DFT results

ZnIr2Fe2Ti2Si [P4mm, No. 99] / r2SCAN, harmonic / harmonic vibrational entropy at 298 K from r2SCAN 204.0 J/(mol K) / frequency of the top phonon branch at Γ at the r2SCAN level, ignoring LO-TO splitting 442 cm-1 / r2SCAN imaginary soft-mode frequency (most negative value, 0 if none) 0 cm-1 / lowest optical phonon frequency ω_opt(Γ) in r2SCAN (< 0 if imaginary) 90 cm-1 / average phonon frequency ⟨ω⟩ calculated with r2SCAN 231 cm-1 / vibrational zero-point energy at the r²SCAN level 42.9 meV per atom
Ga15CuAs15I [Cm, No. 8] / r2SCAN, harmonic / r2SCAN ratio of the top to the bottom of the first phonon gap (1 if gapless) 1 / vibrational zero-point energy at the r²SCAN level 32.3 meV per atom / harmonic vibrational entropy at 298 K from r2SCAN 1072 J/(mol K)
Sn2NbSe3S3 [R3, No. 146] / PBEsol+DMFT / Sommerfeld parameter γ 4.869 mJ/(mol K²)
LaFe2C2 [I4/mmm], +3% biaxial strain in the (001) plane / PBEsol+DMFT / Sommerfeld parameter γ 7.175 mJ/(mol K²)
Ag6Ti2HfMg3 [Cmmm, No. 65], uniaxial ε_[100] = +2%, ε⊥ = 0 / PBEsol+DMFT / Sommerfeld parameter γ 42.46 mJ/(mol K²)
V3GaC2 [P63/mmc] / PBEsol+DMFT at 600 K with a fixed double counting / relative DMFT spectral weight of the magnetic ions at the poorer gap edge (taken as 0 for no gap or a gap set by a wide band) 0.00 % / electronic heat capacity coefficient by DMFT 9.6 mJ/(mol K²)
VYBa2O6 [Fm-3m, No. 225] / DFT (r2SCAN) / vibrational entropy at 50 K 21 J/(mol K) / vibrational entropy at 100 K 73 J/(mol K) / vibrational entropy at 200 K 171 J/(mol K) / vibrational entropy at 298 K 248 J/(mol K) / vibrational entropy at 600 K 404 J/(mol K) / vibrational entropy at 1000 K 528 J/(mol K)
V2SSeTe2 [P3m1] / PBEsol+DMFT / Sommerfeld parameter γ 46.872 mJ/(mol K²)